Computed values

We ran PET-OMat-S (machine-learned potential) on AgInSn [Ima2, #46] and found that its unit-cell volume (Z = 4) is 285.2 Å³.